| Crystal | Symmetry | Functional | Line resistivity at 8 nm linewidth and 300 K (square cross-section, r2SCAN) [μΩ·cm] |
|---|---|---|---|
| Ni2PtZr | Cmcm | r2SCAN | 44.1 |
| B4C2ThY | Pmm2 | r2SCAN | 33.5 |
| CdHgMgY | F-43m | r2SCAN | 23.3 |
| Li3Pt2 | R-3m | r2SCAN | 7.8 |
| N2PtSc2 | I4/mmm | r2SCAN | 19.1 |
| CdCu2MgSb2 | P-4m2 | r2SCAN | 42.5 |
| B7Ru5 | P-6m2 | r2SCAN | 11.5 |
| N3RuTh2 | Immm | r2SCAN | 8.8 |